Simulation summary

CaInF5 [C2/c], substitutional La on the Ca site; r2SCAN with HSE06 band edges; full width at half maximum of the emission band at 300 K for hole capture at charge 0 0.92 eV
Ca2Al2Hf2O9 [Pbcn], substitutional Er on the Ca site; r2SCAN with HSE06 band edges; full width at half maximum of the emission band at 300 K for hole capture at charge 0 0.83 eV
tetragonal barium magnesium disilicate, substitutional K on the Ba site; r2SCAN with HSE06 band edges (remark: further charges may be stable); luminescence band width at 300 K for capture of an electron by the defect with charge 0 0.74 eV
wurtzite aluminum nitride, substitutional Gd on the Al site; r2SCAN with HSE06 band edges; luminescence band width at 300 K for capture of an electron by the defect with charge +1 0.55 eV
monoclinic lanthanum vanadate, substitutional Si on the vanadium site; r2SCAN with HSE06 band edges (remark: further charges may be stable); luminescence band width at 300 K for capture of an electron by the defect with charge 0 0.67 eV
o-phosphorus pentoxide, interstitial Cu; r2SCAN with HSE06 band edges; luminescence band width at 300 K for capture of an electron by the defect with charge +2 0.76 eV
chalcopyrite Ga2AsP, substitutional O on the P site; r2SCAN with HSE06 band edges; full width at half maximum of the emission band at 300 K for hole capture at charge 0 0.22 eV
zinc-blende cadmium sulfide, Cd monovacancy; r2SCAN with HSE06 band edges (remark: further charges may be stable); luminescence band width at 300 K for capture of an electron by the defect with charge -1 0.40 eV
Zn3BeTe4 [I-42m], substitutional F on the Te site; r2SCAN+rVV10 with HSE06 band edges; full width at half maximum of the emission band at 300 K for hole capture at charge 0 0.53 eV
Na2CuH3 [Cmce], substitutional Mg on the Cu site; r2SCAN with HSE06 band edges; full width at half maximum of the emission band at 300 K for hole capture at charge 0 0.75 eV
Sc(TeO3)F [Pnna], Te on the Sc site, 4d position, fractional coordinates 0.07, 0.25, 0.25; r2SCAN with HSE06 band edges (remark: further charges may be stable); full width at half maximum of the emission band at 300 K for hole capture at charge -1 0.68 eV
double perovskite Ca2ScSbO6, substitutional Li on the Ca site; r2SCAN with HSE06 band edges (remark: further charges may be stable); luminescence band width at 300 K for capture of an electron by the defect with charge 0 0.68 eV
luzonite Ga3AlAs4 [P-43m], Ga monovacancy; r2SCAN with HSE06 band edges (remark: further charges may be stable); luminescence band width at 300 K for capture of an electron by the defect with charge -1 0.26 eV
DyMoO4Cl [C2/m], substitutional N on the O site, Wyckoff position 8j (0.2, 0.31, 0.15); r2SCAN with HSE06 band edges; luminescence band width at 300 K for capture of an electron by the defect with charge 0 0.60 eV
Ga27As26N [P1], N on Ga's site, site 1a at 0.26 0.52 0.93; r2SCAN with HSE06 band edges (remark: further charges may be stable); luminescence band width at 300 K for capture of an electron by the defect with charge +1 0.19 eV
ZnP2S6 [C2/c], substitutional In on the Zn site; r2SCAN with HSE06 band edges (remark: further charges may be stable); full width at half maximum of the emission band at 300 K for hole capture at charge -1 0.42 eV
Al2Sn(BO3)2F2 [I41/amd], substitutional Mg on the Al site; r2SCAN with HSE06 band edges (remark: further charges may be stable); luminescence band width at 300 K for capture of an electron by the defect with charge 0 0.71 eV
gamma-GaSe [R3m], I on Se's site, site 3a at 0 0 0.29; r2SCAN+rVV10 with HSE06 band edges; full width at half maximum of the emission band at 300 K for hole capture at charge 0 0.47 eV
Sc2In4O9 [P-3c1], In vacancy, site 4d at 1/3 2/3 0.02; r2SCAN with HSE06 band edges (remark: further charges may be stable); luminescence band width at 300 K for capture of an electron by the defect with charge -2 0.67 eV
HP2-silicon disulfide, Si on the S site, Wyck. 4e, frac. coords [0.41, 0.14, 0.58]; r2SCAN with HSE06 band edges; luminescence band width at 300 K for capture of an electron by the defect with charge +1 0.45 eV
stannite-type Cu2HgSiTe4, Si on the Cu site; r2SCAN+rVV10 with HSE06 band edges; luminescence band width at 300 K for capture of an electron by the defect with charge +3 0.27 eV
K2NiF4-type Ca2SiO4 [I4/mmm], interstitial Ca; r2SCAN with HSE06 band edges (remark: further charges may be stable); full width at half maximum of the emission band at 300 K for hole capture at charge +1 0.74 eV
lead fluoride sulfate [C2/c], F monovacancy; r2SCAN with HSE06 band edges (remark: further charges may be stable); full width at half maximum of the emission band at 300 K for hole capture at charge -1 0.56 eV
tetragonal strontium stannate [I4/mcm], substitutional Al on the Sn site; r2SCAN with HSE06 band edges (remark: further charges may be stable); luminescence band width at 300 K for capture of an electron by the defect with charge 0 0.63 eV